- Sc₂FeIr₅B₂ (P4/mbm): DFT (PBE) unit cell volume 270.0 Å³, number of formula units Z 2, volume per atom 13.50 Å³
- CdZnGeSe₄ (I4̄): r2SCAN meta-GGA unit cell volume (Z = 2) 358.1 Å³, volume per atom 25.58 Å³
- Na₂Mn₂GeTe₅ (Pnma): r2SCAN meta-GGA unit cell volume (Z = 4) 1384 Å³
- Ta₂ZrS₂Se₄ (P3m1): rev-vdW-DF2 unit cell volume 204.5 Å³, number of formula units Z 1
- MoCo₃Pt₄ (I4/mmm): DFT (PBEsol) cell volume (16 atoms) 213.9 Å³
- InB₂N₃ (P3m1): SevenNet-l3i5 (machine-learned potential) conventional cell volume 107.1 Å³, number of formula units Z 2, volume per atom 8.921 Å³
- MgSb₄O₈ (P1̄): MACE-MPA-0 (machine-learned potential) unit-cell volume (13 atoms) 194.8 Å³
- NaGaH₄ (F4̄3m): DFT (PBEsol) conventional cell volume 307.9 Å³, number of formula units Z 4
- ZrV₃S₅Te₃ (P3m1): r²SCAN+D3(BJ) unit-cell volume (Z = 1) 254.5 Å³
- NaAlTe₂ (R3̄m): DFT (PBEsol) volume of the unit cell (hexagonal axes, Z = 3) 319.3 Å³
- Au₃InGa₂Se₆ (I4̄): HSE06+D3 cell volume 1176 Å³, number of atoms in the cell 48
- SrNi₇Si₃ (P4/nmm): r2SCAN meta-GGA unit cell volume (22 atoms) 303.6 Å³, volume per atom 13.80 Å³
- CuPdPt₂O₇ (Cmmm): r²SCAN+U volume of the unit cell (44 atoms) 537.7 Å³
- Cd₄HgS₃Se₂ (R3m): Stillinger-Weber (force field) unit cell volume (hexagonal axes) 780.0 Å³, number of formula units Z 3, volume per atom 26.00 Å³
- BaMgZnGa₂ (F222): HISS unit cell volume 479.3 Å³, number of formula units Z 4
- Ca₄Hg₃Sb (Im3̄m): r2SCAN meta-GGA unit cell volume 433.4 Å³, number of atoms in the cell 16, volume per atom 27.09 Å³
- Zn₂SSe (P3m1): PET-MAD-S 1.6 (machine-learned potential) volume of the unit cell 84.73 Å³, number of formula units Z 1, volume per atom 21.18 Å³
- AcScIrO6 (P312): r2SCAN meta-GGA unit cell volume 131.0 Å³, number of formula units Z 1, volume per atom 14.55 Å³
- V₂NbN₃ (P3̄m1): SevenNet-l3i5 (machine-learned potential) volume of the conventional unit cell 56.65 Å³, number of formula units Z 1
- SnSe₂ (P4₂/mnm): PET-OMat-S+D3(BJ) (machine-learned potential) volume of the unit cell (Z = 2) 166.1 Å³
- L21 Ni₂TiGa: r²SCAN+D3 unit-cell volume (16 atoms) 195.0 Å³
- TiIrPdCu (F4̄3m): r2SCAN meta-GGA conventional cell volume (16 atoms) 223.3 Å³
- Sr₈Ca₂Mg (C2/m): r2SCAN meta-GGA cell volume V 1115 Å³, number of formula units Z 2, volume per atom 50.67 Å³
- HfTi₃O₈ (P422): r²SCAN+SOC conventional cell volume 119.0 Å³, number of formula units Z 1
- TiPtAuAg (I4̄m2): r2SCAN meta-GGA unit cell volume (8 atoms) 128.6 Å³
- LiBrF₂ (P6₃/mmc): PET-MAD-S 1.6 (machine-learned potential) unit cell volume (8 atoms) 119.5 Å³
- HfNbMo₄ (Cmmm): r2SCAN meta-GGA unit cell volume (12 atoms) 201.4 Å³
- In₄NSbPAs (Cm): MACE-MPA-0 (machine-learned potential) unit cell volume (Z = 2) 415.4 Å³
- Ca4MnFe3Si10O30 (P1): r²SCAN+U unit cell volume 554.4 Å³, number of formula units Z 1
- LiRuGa₂ (Fm3̄m): PET-OMat-S (machine-learned potential) volume of the unit cell 223.5 Å³, number of formula units Z 4
- rocksalt CdS (Fm3̄m): DFT (PBEsol) volume of the unit cell (Z = 4) 157.9 Å³
- PtTiTe₃ (R3m): r²SCAN+rVV10 unit cell volume (hexagonal axes) 378.4 Å³, number of atoms in the cell 15